Calculations on V3Rh2Pt (P4/mmm) with GGA-PBEsol yield a volume of the conventional unit cell (Z = 1) of 80.32 Å³.
Calculations on LiYS2 (R-3m) with PET-OMat-S (machine-learned potential) yield a volume of the conventional unit cell (hexagonal axes) of 244.8 Å³ and a number of formula units Z of 3.
With vdW-DF-cx, we obtain for ZnWO4 (zinc tungstate) (P2/c) a unit cell volume (Z = 2) of 133.2 Å³ and a volume per atom of 11.10 Å³.
With SevenNet-0 (machine-learned potential), we obtain for BaO6SrTiZr (I-4) a volume of the conventional unit cell of 275.9 Å³, a number of formula units Z of 2 and a volume per atom of 13.80 Å³.
With GGA-PBEsol, we obtain for SrZn3 (C2/m) (remark: doubtful: it relaxed to a cell whose proportions differ from the given one's by over 8%) a unit cell volume of 471.1 Å³ and a number of formula units Z of 6.
Calculations on BaSrTi2O6 (R3m) with GGA-PBEsol yield a unit-cell volume (hexagonal axes, 30 atoms) of 369.8 Å³.
With SevenNet-l3i5 (machine-learned potential), we obtain for SnO2 (stannic oxide) (I4/m) a cell volume (Z = 8) of 376.7 Å³.
With r2SCAN meta-GGA, we obtain for TiGe2O6 (C2/c) a volume of the unit cell (36 atoms) of 525.6 Å³.
With r2SCAN+D3(BJ), we obtain for S6TiVZr (Cm) a cell volume of 358.1 Å³ and a number of atoms in the cell of 18.
With r2SCAN meta-GGA, we obtain for corundum-type thallium sesquioxide a cell volume (hexagonal axes, 30 atoms) of 432.6 Å³ and a volume per atom of 14.42 Å³.
Calculations on Al3Co6CuW2 (I4mm) with EAM (force field) yield a volume of the conventional unit cell (Z = 2) of 322.9 Å³.
With GGA-PBEsol, we obtain for Sc3SiO (P4/mbm) a unit cell volume (Z = 2) of 156.3 Å³.